Simulation summary

crystal; symmetry; theory; result; measured
IrSeI; C2/m, No. 12; rev-vdW-DF2; theoretical density 8.79 g/cm³; -
Hf5Sn3; P6_3/mcm, No. 193; r²SCAN; "theoretical density 11.88 g/cm³; signed distance to the hull of all other phases (positive above) -41 meV/atom; cohesion energy 5.63 eV per atom; N(EF) 0.45 per eV per atom"; -
SnMoO5; P-1, No. 2; r²SCAN; "theoretical density 5.89 g/cm³; signed distance to the hull of all other phases (positive above) 60 meV/atom; cohesion energy 5.22 eV per atom"; -
InGa3Se6; P1, No. 1; r²SCAN; "theoretical density 5.00 g/cm³; signed distance to the hull of all other phases (positive above) 9 meV/atom; cohesion energy 3.31 eV per atom"; -
Mg2PtSi; P6_3/mmc, No. 194; r²SCAN; "theoretical density 6.69 g/cm³; cohesion energy 4.11 eV per atom; N(EF) 0.20 per eV per atom"; -
ZrV2H3; R-3m; r²SCAN; "theoretical density 5.73 g/cm³; signed distance to the hull of all other phases (positive above) 57 meV/atom; cohesion energy 4.03 eV per atom; N(EF) 0.38 per eV per atom"; -
BiSCl; Pnma, No. 62; r²SCAN+rVV10; "theoretical density 5.71 g/cm³; signed distance to the hull of all other phases (positive above) 8 meV/atom; cohesion energy 3.13 eV per atom"; density = 6.04 g/cm³ (298 K, X-ray)
LiLa2Rh2; P4/mbm, No. 127; r²SCAN; "theoretical density 7.08 g/cm³; signed distance to the hull of all other phases (positive above) 108 meV/atom; cohesion energy 4.61 eV per atom; N(EF) 0.60 per eV per atom"; -
K2Mg(CO3)2; R-3m, No. 166; r²SCAN; "theoretical density 2.81 g/cm³; signed distance to the hull of all other phases (positive above) -12 meV/atom; cohesion energy 5.30 eV per atom"; density = 2.671 g/cm³ (single crystal)
Ba3BiAs; R-3, No. 148; r²SCAN; "theoretical density 4.73 g/cm³; signed distance to the hull of all other phases (positive above) 62 meV/atom; cohesion energy 3.45 eV per atom"; -
chalcopyrite CuGaTe2; -; GGA-PBEsol; "theoretical density 6.015 g/cm³; avg. NN distance rNN 2.568 Å; length of lattice vector a 5.989 Å; cell parameter along the c axis 11.96 Å; Te-site bond length averaged over the 4 nearest neighbours 2.593 Å"; density = 5.87 g/cm³ (chalcopyrite), a = 6.013, c = 11.92 Å (chalcopyrite)
BiTe2; P-3m1, No. 164; GGA-PBEsol; "theoretical density 7.91 g/cm³; N(EF) 0.67 per eV per atom"; -